DFT results

hexagonal Al3C3Sc (P63/mmc), holes / HSE06 with spin–orbit coupling / Seebeck coefficient at 300 K (doping 1e+18 per cm³): 411 μV/K / Seebeck coefficient at 300 K (doping 1e+19 per cm³): 220 μV/K / Seebeck coefficient at 300 K (doping 1e+20 per cm³): 74 μV/K
triclinic H7O9P3Rb2 (P-1), mobile electrons / r2SCAN with spin–orbit coupling / Seebeck coefficient at 300 K (doping 1e+18 per cm³): -592 μV/K / Seebeck coefficient at 300 K (doping 1e+19 per cm³): -394 μV/K / Seebeck coefficient at 300 K (doping 1e+20 per cm³): -207 μV/K / Seebeck coefficient at 300 K (doping 1e+21 per cm³): -52 μV/K
monoclinic MgNa4Se6Si2 (C2), holes / r2SCAN with spin–orbit coupling / Seebeck coefficient at 300 K (doping 1e+18 per cm³): 656 μV/K / Seebeck coefficient at 300 K (doping 1e+19 per cm³): 458 μV/K / Seebeck coefficient at 300 K (doping 1e+20 per cm³): 267 μV/K / Seebeck coefficient at 300 K (doping 1e+21 per cm³): 102 μV/K
cubic F6HfZn (Fm-3m), mobile electrons / HSE06 with spin–orbit coupling / Seebeck coefficient at 300 K (doping 1e+18 per cm³): -424 μV/K / Seebeck coefficient at 300 K (doping 1e+19 per cm³): -232 μV/K / Seebeck coefficient at 300 K (doping 1e+20 per cm³): -77 μV/K
tetragonal AgAlO4Si (I-4), mobile electrons / r2SCAN with spin–orbit coupling / Seebeck coefficient at 300 K (doping 1e+18 per cm³): -395 μV/K / Seebeck coefficient at 300 K (doping 1e+19 per cm³): -205 μV/K / Seebeck coefficient at 300 K (doping 1e+20 per cm³): -64 μV/K
cubic F3HgK (Pm-3m), mobile electrons / r2SCAN with spin–orbit coupling (remark: The undoped crystal's own electrons and holes change the coefficient by 10 μV/K or more up to 10¹⁸ per cm³ at 900 K, and the second set's often at heavier doping and lower temperature too. Those values hang on the gap, and on giving electrons and holes the same relaxation time. r2SCAN usually makes a gap too narrow. HSE06 gives these bands a gap of 2.16 eV) / Seebeck coefficient at 300 K (doping 1e+18 per cm³): -370 μV/K / Seebeck coefficient at 300 K (doping 1e+19 per cm³): -183 μV/K / Seebeck coefficient at 300 K (doping 1e+20 per cm³): -53 μV/K
orthorhombic O4Pb2Ti (Pnma), holes / r2SCAN with spin–orbit coupling / Seebeck coefficient at 300 K (doping 1e+18 per cm³): 623 μV/K / Seebeck coefficient at 300 K (doping 1e+19 per cm³): 425 μV/K / Seebeck coefficient at 300 K (doping 1e+20 per cm³): 231 μV/K / Seebeck coefficient at 300 K (doping 1e+21 per cm³): 74 μV/K
cubic Au3LaO12Sc4 (Im-3), mobile electrons / HSE06 with spin–orbit coupling / Seebeck coefficient at 300 K (doping 1e+18 per cm³): -636 μV/K / Seebeck coefficient at 300 K (doping 1e+19 per cm³): -438 μV/K / Seebeck coefficient at 300 K (doping 1e+20 per cm³): -247 μV/K / Seebeck coefficient at 300 K (doping 1e+21 per cm³): -93 μV/K
orthorhombic KNaTe (Pnma), mobile electrons / HSE06 with spin–orbit coupling / Seebeck coefficient at 300 K (doping 1e+18 per cm³): -305 μV/K / Seebeck coefficient at 300 K (doping 1e+19 per cm³): -129 μV/K / Seebeck coefficient at 300 K (doping 1e+20 per cm³): -34 μV/K
monoclinic O8P2W (C2/m), mobile electrons / HSE06 with spin–orbit coupling / Seebeck coefficient at 300 K (doping 1e+18 per cm³): -650 μV/K / Seebeck coefficient at 300 K (doping 1e+19 per cm³): -453 μV/K / Seebeck coefficient at 300 K (doping 1e+20 per cm³): -262 μV/K / Seebeck coefficient at 300 K (doping 1e+21 per cm³): -104 μV/K
B6O (R-3m), electrons / HSE06 with spin–orbit coupling / Seebeck coefficient at 300 K (doping 1e+18 per cm³): -350 μV/K / Seebeck coefficient at 300 K (doping 1e+19 per cm³): -166 μV/K / Seebeck coefficient at 300 K (doping 1e+20 per cm³): -46 μV/K
tetragonal FK3O4Se (I4/mcm), holes / HSE06 with spin–orbit coupling / Seebeck coefficient at 300 K (doping 1e+18 per cm³): 764 μV/K / Seebeck coefficient at 300 K (doping 1e+19 per cm³): 566 μV/K / Seebeck coefficient at 300 K (doping 1e+20 per cm³): 368 μV/K / Seebeck coefficient at 300 K (doping 1e+21 per cm³): 177 μV/K